First-principles data

DFT-r2SCAN gives seifertite (O2Si) in No. 60 a unit-cell volume (Z = 4) of 91.80 Å³ and a volume per atom of 7.650 Å³.

DFT-PBEsol predicts that Cu2S5Sr2U in No. 12 has a unit cell volume of 413.3 Å³ and a number of atoms in the cell of 20.

DFT-r2SCAN gives Au5MgRa3 in No. 59 a cell volume V (Z = 2) of 551.0 Å³.

r²SCAN+rVV10 gives C24H20N2O10Pb2 in P-1 a volume of the unit cell (58 atoms) of 574.8 Å³ and a volume per atom of 9.910 Å³.

DFT-r2SCAN gives HfRuIrIn in P63mc a conventional cell volume (Z = 2) of 144.5 Å³ and a volume per atom of 18.06 Å³.

DFT-r2SCAN predicts that FeHg3O6 in No. 2 has a volume of the unit cell of 298.0 Å³ and a number of formula units Z of 2.

DFT-PBEsol predicts that CaO6SeTi in No. 149 has a unit cell volume (9 atoms) of 108.0 Å³.

DFT-r2SCAN predicts that CuF9K3Zn2 in No. 12 has a cell volume of 396.3 Å³ and a number of formula units Z of 2.